Calculated properties

compound & space group & theory & result \\
\hline
Cu2UGe2 & P4/nmm & PET-OMat-S (machine-learned potential) & cell volume V (10 atoms) 170.1 Å³; volume per atom 17.01 Å³ \\
AlEr2La & P4/mmm & PBEsol & cell volume V (4 atoms) 111.6 Å³; volume per atom 27.89 Å³ \\
ferric sulfide (Fe2S3) & Imm2 & r2SCAN & cell volume V 212.6 Å³; number of atoms in the cell 10 \\
TaW2 & P-3m1 & EAM (force field) & cell volume V (3 atoms) 49.42 Å³ \\
Sn2ZrS6 & R-3 & r²SCAN+D3(BJ) & cell volume V (hexagonal axes, Z = 3) 627.5 Å³ \\
Al3GaP2Sb2 & Amm2 & HSE06 & cell volume V 392.9 Å³; number of formula units Z 2; volume per atom 24.56 Å³ \\
Rh2YB2C & I4/mmm & r2SCAN & cell volume V (12 atoms) 146.9 Å³ \\
ordered Cs0.5K0.5MgSb0.5As0.5 & Imm2 & ωB97X & cell volume V 787.9 Å³; number of atoms in the cell 24 \\
hexagonal hafnium diboride & - & PBEsol & cell volume V (3 atoms) 29.20 Å³; volume per atom 9.733 Å³ \\
WO3 & P4/nmm & CHGNet 0.3.0 (machine-learned potential) & cell volume V 115.8 Å³; number of formula units Z 2 \\
Co2Na7O6 & C2/c & rev-vdW-DF2 & cell volume V 856.8 Å³; number of formula units Z 4 \\
CuAu-ordered In0.5Ga0.5Sb & - & PBEsol & cell volume V (4 atoms) 126.2 Å³; volume per atom 31.54 Å³ \\